First-principles data

Q: What does DFT-HSE06 give for As2S5 (arsenic pentasulfide) [Fdd2, no. 43]?
A: The volume of the unit cell (Z = 8) is 1831 Å³.

Q: What does DFT-PBEsol give for Hf2MoWO10 [Cm]?
A: The volume of the unit cell (28 atoms) is 378.3 Å³.

Q: What does DFT-r2SCAN give for CaSe2 [Pna21]?
A: The volume of the unit cell (12 atoms) is 316.3 Å³.

Q: What does DFT-r2SCAN give for YCuCdP2 [P3m1, no. 156]?
A: The volume of the unit cell (5 atoms) is 99.40 Å³.

Q: What does DFT-PBEsol give for ZnGaAlO4 [Imma, no. 74]?
A: The volume of the unit cell (28 atoms) is 278.4 Å³ and the volume per atom is 9.943 Å³.

Task: estimate the DFT-PBEsol result for CuInGa4Se8 [P-42m].
Answer: volume of the unit cell (Z = 1) 336.7 Å³ and volume per atom 24.05 Å³

Q: What does r2SCAN+rVV10 give for C3H6N2O2S [P21/c]?
A: The volume of the unit cell is 526.4 Å³ and the number of atoms in the cell is 56.

Task: estimate the DFT-r2SCAN result for Sn4S3Se [C2/m].
Answer: volume of the unit cell (16 atoms) 402.3 Å³